Cs2UO2Br4 [P21/c]; r²SCAN and r²SCAN+rVV10; highest polar LO phonon frequency 933 cm⁻¹
Ta2NbW5 [Fmmm]; PBEsol; electronic density of states near the Fermi level (within about 0.4 eV) 0.515 states/eV per atom
Na2UO2(P2O7) [Pna21]; r²SCAN; convex hull distance ΔE_hull 0.0 meV/atom; cohesion energy 5.56 eV per atom; ρ_calc 4.33 g/cm³; spin-orbit-corrected formation energy per atom -2.712 eV per atom
Rb2NaZnAs2 [Ibam]; HSE06; calculated band-gap energy 0.0 eV
Au4Ca4Bi3Sb [P-43m]; vdW-DF-cx; electronic density of states near the Fermi level (within about 0.4 eV) 0.116 states/eV per atom; energy of mixing ΔE_mix (reference states: AuCaBi and AuCaSb, both in space group F-43m) 1.619 meV/atom
Rb3CrF6 [Fm-3m]; r²SCAN+U; mean atomic volume 18 Å^3/atom
TaNiTe5 [Cmcm]; HSE06+SOC; undoped c-axis Seebeck coefficient at 300 K -9 μV/K; undoped c-axis Seebeck coefficient at 600 K -20 μV/K; undoped c-axis Seebeck coefficient at 900 K -32 μV/K
NbV2Si [P42/mmc]; r²SCAN; mean atomic volume 14 Å^3/atom